Calculated properties

- pyrochlore Bi₂Sn₂O₇ (space group Fd3̄m): r²SCAN cell volume V (88 atoms) 1201 Å³
- In3Ga3WO12 (space group R3): r2SCAN+rVV10 unit-cell volume (hexagonal axes, Z = 3) 641.1 Å³
- Sn₃GeO₈ (space group I4̄2m): rigid-ion Morse (force field) unit cell volume 269.6 Å³, number of formula units Z 2
- Li₃Fe₆Ge₄ (space group P6/mmm): r²SCAN unit cell volume 189.8 Å³, number of atoms in the cell 13